Computed values

formula & symmetry & system & theory & remark & result \\
\hline
Cu3SbS4 & Pmn21 & electrons & r²SCAN + spin-orbit coupling & The undoped crystal's own electrons and holes change the coefficient by 10 μV/K or more up to 10¹⁹ per cm³ at 300 K, up to 10²⁰ at 600 K and up to 10²¹ at 900 K, and the second set's often at heavier doping and lower temperature too. Those values hang on the gap, and on giving electrons and holes the same relaxation time. r2SCAN usually makes a gap too narrow. HSE06 gives these bands a gap of 0.49 eV & Seebeck coefficient S at T = 900 K and doping concentration 1e+18 cm⁻³ -7 uV/K; Seebeck coefficient S at T = 900 K and doping concentration 1e+19 cm⁻³ -11 uV/K; Seebeck coefficient S at T = 900 K and doping concentration 1e+20 cm⁻³ -45 uV/K; Seebeck coefficient S at T = 900 K and doping concentration 1e+21 cm⁻³ -108 uV/K \\
Ag$_2$ZnGeSe$_4$ & I-4, #82 & negative charge carriers (e⁻) & r²SCAN + spin-orbit coupling & The undoped crystal's own electrons and holes change the coefficient by 10 μV/K or more up to 10¹⁸ per cm³ at 900 K, and the second set's often at heavier doping and lower temperature too. Those values hang on the gap, and on giving electrons and holes the same relaxation time. r2SCAN usually makes a gap too narrow. HSE06 gives these bands a gap of 1.23 eV & Seebeck coefficient S at T = 900 K and doping concentration 1e+18 cm⁻³ -314 uV/K; Seebeck coefficient S at T = 900 K and doping concentration 1e+19 cm⁻³ -179 uV/K; Seebeck coefficient S at T = 900 K and doping concentration 1e+20 cm⁻³ -81 uV/K \\
AgPN2 & I-42d & electrons & r²SCAN + spin-orbit coupling & - & Seebeck coefficient S at T = 900 K and doping concentration 1e+18 cm⁻³ -544 uV/K; Seebeck coefficient S at T = 900 K and doping concentration 1e+19 cm⁻³ -348 uV/K; Seebeck coefficient S at T = 900 K and doping concentration 1e+20 cm⁻³ -165 uV/K \\
SrHCl & P4/nmm & holes & HSE06 + spin-orbit coupling & The holes are so heavy that they may hop rather than move in bands, which the calculation assumes & Seebeck coefficient S at T = 900 K and doping concentration 1e+18 cm⁻³ 840 uV/K; Seebeck coefficient S at T = 900 K and doping concentration 1e+19 cm⁻³ 641 uV/K; Seebeck coefficient S at T = 900 K and doping concentration 1e+20 cm⁻³ 442 uV/K; Seebeck coefficient S at T = 900 K and doping concentration 1e+21 cm⁻³ 241 uV/K \\
Na$_2$Sn(C$_2$O$_4$)$_2$ & C2/c, #15 & negative charge carriers (e⁻) & r²SCAN + spin-orbit coupling & - & Seebeck coefficient S at T = 900 K and doping concentration 1e+18 cm⁻³ -796 uV/K; Seebeck coefficient S at T = 900 K and doping concentration 1e+19 cm⁻³ -597 uV/K; Seebeck coefficient S at T = 900 K and doping concentration 1e+20 cm⁻³ -399 uV/K; Seebeck coefficient S at T = 900 K and doping concentration 1e+21 cm⁻³ -200 uV/K \\
Ta$_3$S$_5$ & P1, #1 & hole carriers & r²SCAN + spin-orbit coupling & The undoped crystal's own electrons and holes change the coefficient by 10 μV/K or more up to 10²⁰ per cm³ at 300 K, up to 10²⁰ at 600 K and up to 10²⁰ at 900 K, and the second set's often at heavier doping and lower temperature too. Those values hang on the overlap, and on giving electrons and holes the same relaxation time. r2SCAN can close a real gap. HSE06 gives these bands no gap & Seebeck coefficient S at T = 900 K and doping concentration 1e+18 cm⁻³ 47 uV/K; Seebeck coefficient S at T = 900 K and doping concentration 1e+19 cm⁻³ 49 uV/K; Seebeck coefficient S at T = 900 K and doping concentration 1e+20 cm⁻³ 65 uV/K; Seebeck coefficient S at T = 900 K and doping concentration 1e+21 cm⁻³ 83 uV/K \\
LaPdScSe$_3$ & P2$_1$/m, #11 & hole carriers & r²SCAN + spin-orbit coupling & The undoped crystal's own electrons and holes change the coefficient by 10 μV/K or more up to 10²⁰ per cm³ at 300 K, up to 10²⁰ at 600 K and up to 10²⁰ at 900 K, and the second set's often at heavier doping and lower temperature too. Those values, of which some even have their sign reversed, hang on the overlap, and on giving electrons and holes the same relaxation time. r2SCAN can close a real gap. HSE06 gives these bands a gap of 0.21 eV & Seebeck coefficient S at T = 900 K and doping concentration 1e+18 cm⁻³ -49 uV/K; Seebeck coefficient S at T = 900 K and doping concentration 1e+19 cm⁻³ -45 uV/K; Seebeck coefficient S at T = 900 K and doping concentration 1e+21 cm⁻³ 55 uV/K \\
RbBiS$_2$ & R-3m, #166 & hole carriers & r²SCAN + spin-orbit coupling & The undoped crystal's own electrons and holes change the coefficient by 10 μV/K or more up to 10¹⁸ per cm³ at 900 K, and the second set's often at heavier doping and lower temperature too. Those values hang on the gap, and on giving electrons and holes the same relaxation time. r2SCAN usually makes a gap too narrow. HSE06 gives these bands a gap of 1.49 eV & Seebeck coefficient S at T = 900 K and doping concentration 1e+18 cm⁻³ 593 uV/K; Seebeck coefficient S at T = 900 K and doping concentration 1e+19 cm⁻³ 644 uV/K; Seebeck coefficient S at T = 900 K and doping concentration 1e+20 cm⁻³ 449 uV/K; Seebeck coefficient S at T = 900 K and doping concentration 1e+21 cm⁻³ 248 uV/K \\
rhombohedral MoS$_2$ & - & hole carriers & HSE06 + spin-orbit coupling & - & Seebeck coefficient S at T = 900 K and doping concentration 1e+18 cm⁻³ 590 uV/K; Seebeck coefficient S at T = 900 K and doping concentration 1e+19 cm⁻³ 394 uV/K; Seebeck coefficient S at T = 900 K and doping concentration 1e+20 cm⁻³ 205 uV/K; Seebeck coefficient S at T = 900 K and doping concentration 1e+21 cm⁻³ 78 uV/K \\
rocksalt SrSe & - & negative charge carriers (e⁻) & r²SCAN + spin-orbit coupling & - & Seebeck coefficient S at T = 900 K and doping concentration 1e+18 cm⁻³ -634 uV/K; Seebeck coefficient S at T = 900 K and doping concentration 1e+19 cm⁻³ -436 uV/K; Seebeck coefficient S at T = 900 K and doping concentration 1e+20 cm⁻³ -243 uV/K; Seebeck coefficient S at T = 900 K and doping concentration 1e+21 cm⁻³ -86 uV/K \\
MoNiP$_2$ & P6$_3$/mmc, #194 & negative charge carriers (e⁻) & HSE06 + spin-orbit coupling & - & Seebeck coefficient S at T = 900 K and doping concentration 1e+20 cm⁻³ -3 uV/K; Seebeck coefficient S at T = 900 K and doping concentration 1e+21 cm⁻³ -9 uV/K \\
sinhalite (MgAlBO$_4$) & - & negative charge carriers (e⁻) & r²SCAN + spin-orbit coupling & - & Seebeck coefficient S at T = 900 K and doping concentration 1e+18 cm⁻³ -540 uV/K; Seebeck coefficient S at T = 900 K and doping concentration 1e+19 cm⁻³ -343 uV/K; Seebeck coefficient S at T = 900 K and doping concentration 1e+20 cm⁻³ -161 uV/K \\
SmAlGe & I4$_1$md, #109 & hole carriers & DFT-HSE06 & - & Seebeck coefficient S at T = 900 K and doping concentration 1e+18 cm⁻³ 9 uV/K; Seebeck coefficient S at T = 900 K and doping concentration 1e+19 cm⁻³ 12 uV/K; Seebeck coefficient S at T = 900 K and doping concentration 1e+20 cm⁻³ 38 uV/K; Seebeck coefficient S at T = 900 K and doping concentration 1e+21 cm⁻³ 80 uV/K \\
beta-SrGe(PO$_4$)$_2$ & - & hole carriers & HSE06 + spin-orbit coupling & - & Seebeck coefficient S at T = 900 K and doping concentration 1e+18 cm⁻³ 778 uV/K; Seebeck coefficient S at T = 900 K and doping concentration 1e+19 cm⁻³ 580 uV/K; Seebeck coefficient S at T = 900 K and doping concentration 1e+20 cm⁻³ 382 uV/K; Seebeck coefficient S at T = 900 K and doping concentration 1e+21 cm⁻³ 186 uV/K \\
Sr$_2$CaV$_2$O$_8$ & R-3m, #166 & negative charge carriers (e⁻) & HSE06 + spin-orbit coupling & - & Seebeck coefficient S at T = 900 K and doping concentration 1e+18 cm⁻³ -794 uV/K; Seebeck coefficient S at T = 900 K and doping concentration 1e+19 cm⁻³ -596 uV/K; Seebeck coefficient S at T = 900 K and doping concentration 1e+20 cm⁻³ -397 uV/K; Seebeck coefficient S at T = 900 K and doping concentration 1e+21 cm⁻³ -201 uV/K \\
Ga$_2$Al$_2$As$_2$O$_9$ & Pbam, #55 & negative charge carriers (e⁻) & r²SCAN + spin-orbit coupling & - & Seebeck coefficient S at T = 900 K and doping concentration 1e+18 cm⁻³ -617 uV/K; Seebeck coefficient S at T = 900 K and doping concentration 1e+19 cm⁻³ -419 uV/K; Seebeck coefficient S at T = 900 K and doping concentration 1e+20 cm⁻³ -228 uV/K; Seebeck coefficient S at T = 900 K and doping concentration 1e+21 cm⁻³ -77 uV/K \\
rhombohedral NdOF & R-3m, #166 & negative charge carriers (e⁻) & r²SCAN + spin-orbit coupling & - & Seebeck coefficient S at T = 900 K and doping concentration 1e+18 cm⁻³ -742 uV/K; Seebeck coefficient S at T = 900 K and doping concentration 1e+19 cm⁻³ -543 uV/K; Seebeck coefficient S at T = 900 K and doping concentration 1e+20 cm⁻³ -345 uV/K; Seebeck coefficient S at T = 900 K and doping concentration 1e+21 cm⁻³ -148 uV/K \\
KAuF$_4$ & I4/mcm, #140 & hole carriers & HSE06 + spin-orbit coupling & The holes are so heavy that they may hop rather than move in bands, which the calculation assumes & Seebeck coefficient S at T = 900 K and doping concentration 1e+18 cm⁻³ 855 uV/K; Seebeck coefficient S at T = 900 K and doping concentration 1e+19 cm⁻³ 657 uV/K; Seebeck coefficient S at T = 900 K and doping concentration 1e+20 cm⁻³ 458 uV/K; Seebeck coefficient S at T = 900 K and doping concentration 1e+21 cm⁻³ 256 uV/K \\
trirutile ZnSb$_2$O$_6$ & - & negative charge carriers (e⁻) & HSE06 + spin-orbit coupling & - & Seebeck coefficient S at T = 900 K and doping concentration 1e+18 cm⁻³ -465 uV/K; Seebeck coefficient S at T = 900 K and doping concentration 1e+19 cm⁻³ -271 uV/K; Seebeck coefficient S at T = 900 K and doping concentration 1e+20 cm⁻³ -106 uV/K \\
TaBO$_4$ & I4$_1$/amd, #141 & hole carriers & HSE06 + spin-orbit coupling & - & Seebeck coefficient S at T = 900 K and doping concentration 1e+18 cm⁻³ 770 uV/K; Seebeck coefficient S at T = 900 K and doping concentration 1e+19 cm⁻³ 572 uV/K; Seebeck coefficient S at T = 900 K and doping concentration 1e+20 cm⁻³ 375 uV/K; Seebeck coefficient S at T = 900 K and doping concentration 1e+21 cm⁻³ 192 uV/K \\
AlPO4 & P21 & holes & r²SCAN + spin-orbit coupling & - & Seebeck coefficient S at T = 900 K and doping concentration 1e+18 cm⁻³ 823 uV/K; Seebeck coefficient S at T = 900 K and doping concentration 1e+19 cm⁻³ 625 uV/K; Seebeck coefficient S at T = 900 K and doping concentration 1e+20 cm⁻³ 427 uV/K; Seebeck coefficient S at T = 900 K and doping concentration 1e+21 cm⁻³ 230 uV/K \\
Ba$_3$Bi$_2$O$_8$ & R-3m, #166 & negative charge carriers (e⁻) & HSE06 + spin-orbit coupling & - & Seebeck coefficient S at T = 900 K and doping concentration 1e+18 cm⁻³ -520 uV/K; Seebeck coefficient S at T = 900 K and doping concentration 1e+19 cm⁻³ -324 uV/K; Seebeck coefficient S at T = 900 K and doping concentration 1e+20 cm⁻³ -147 uV/K \\
MgSnP2 & I-42d & holes & HSE06 + spin-orbit coupling & - & Seebeck coefficient S at T = 900 K and doping concentration 1e+18 cm⁻³ 716 uV/K; Seebeck coefficient S at T = 900 K and doping concentration 1e+19 cm⁻³ 518 uV/K; Seebeck coefficient S at T = 900 K and doping concentration 1e+20 cm⁻³ 324 uV/K; Seebeck coefficient S at T = 900 K and doping concentration 1e+21 cm⁻³ 149 uV/K \\
SrAu2SnSe4 & I222 & holes & HSE06 + spin-orbit coupling & - & Seebeck coefficient S at T = 900 K and doping concentration 1e+18 cm⁻³ 569 uV/K; Seebeck coefficient S at T = 900 K and doping concentration 1e+19 cm⁻³ 372 uV/K; Seebeck coefficient S at T = 900 K and doping concentration 1e+20 cm⁻³ 182 uV/K; Seebeck coefficient S at T = 900 K and doping concentration 1e+21 cm⁻³ 46 uV/K \\